DFT results

| compound | space group | functional | result |
|---|---|---|---|
| Al1 Pd5 Se1 | P4/mmm, tetragonal | DFT (r2SCAN) | unit cell volume 110.2 Å³; number of formula units Z 1 |
| Ga1 Ir1 Sr2 | R3m, rhombohedral | DFT (r2SCAN) | unit cell volume (hexagonal axes) 396.2 Å³; number of formula units Z 3; volume per atom 33.02 Å³ |
| Ge4 Ni3 Pt1 | Pm, monoclinic | DFT-PBEsol | volume of the unit cell (8 atoms) 111.3 Å³ |
| Co2 Hf1 Pt2 Zn2 Zr1 | P-4m2, tetragonal | DFT-PBEsol | volume of the unit cell 118.3 Å³; number of formula units Z 1 |
| As3 Ga7 P4 | R3m, rhombohedral | DFT-PBEsol | unit-cell volume (hexagonal axes, 42 atoms) 888.8 Å³ |
| C2 Si1 Sn1 | P6_3mc, hexagonal | DFT-PBE | unit cell volume 106.8 Å³; number of formula units Z 2 |
| C5 Ta4 W1 | C2/m, monoclinic | DFT (r2SCAN) | volume of the unit cell 219.9 Å³; number of formula units Z 2 |
| Ba2 In1 Mg3 | R-3m, rhombohedral | OFR2 | volume of the conventional unit cell (hexagonal axes) 565.0 Å³; number of atoms in the cell 18 |
| Cd1 Pb1 Se2 | R-3m, rhombohedral | DFT (LDA) | conventional cell volume (hexagonal axes) 297.1 Å³; number of atoms in the cell 12 |
| Al1 B2 P3 | P3m1, trigonal | r2SCAN+D3(BJ)-ATM | cell volume (6 atoms) 85.84 Å³; volume per atom 14.31 Å³ |
| KSnH | P21/m | DFT (r2SCAN) | volume of the conventional unit cell (Z = 2) 164.4 Å³; volume per atom 27.40 Å³ |
| fluorite CeO2 | - | r2SCAN+rVV10 | unit-cell volume (Z = 4) 159.5 Å³ |
| Al9 Ba1 Ir2 | P6/mmm, hexagonal | DFT (r2SCAN) | cell volume 233.2 Å³; number of atoms in the cell 12; volume per atom 19.43 Å³ |
| Al6 Ga2 Mn1 | P-62m, hexagonal | DFT (r2SCAN) | unit-cell volume 140.6 Å³; number of formula units Z 1 |
| Y2OS2 | P21/c | hybrid DFT (HSE06) | unit cell volume 383.7 Å³; number of formula units Z 4 |
| Ba1 Cl5 Pt1 | P-4m2, tetragonal | r2SCAN+D3 | conventional cell volume (14 atoms) 435.1 Å³; volume per atom 31.08 Å³ |
| Au1 Li1 P2 Sr2 | Pmm2, orthorhombic | DFT-PBEsol | unit-cell volume 266.1 Å³; number of formula units Z 2; volume per atom 22.17 Å³ |
| CsNaAl2Te2S2 | C2/m | r2SCAN+rVV10 | cell volume V 986.6 Å³; number of formula units Z 4; volume per atom 30.83 Å³ |
| Cd1 In1 Li1 Se1 Te2 | P1, triclinic | DFT-PBEsol | volume of the conventional unit cell 183.2 Å³; number of formula units Z 1 |
| Cd1 Mg1 S1 Se1 | R3m, rhombohedral | PET-OMAD-S (machine-learned potential) | unit cell volume (hexagonal axes, 12 atoms) 304.1 Å³ |
| Cu2 K2 O6 Os1 | R-3m, rhombohedral | r2SCAN+U | volume of the conventional unit cell (hexagonal axes) 461.7 Å³; number of formula units Z 3 |
| Cd1 La1 O4 Y1 | I4mm, tetragonal | SevenNet-0 (machine-learned potential) | unit-cell volume 214.9 Å³; number of formula units Z 2 |
| Ag3 Mg4 | I4/mmm, tetragonal | DFT (r2SCAN) | volume of the unit cell 260.5 Å³; number of atoms in the cell 14 |
| Cr2 Ga1 In1 O8 | Imm2, orthorhombic | DFT (r2SCAN) | volume of the conventional unit cell 248.3 Å³; number of formula units Z 2 |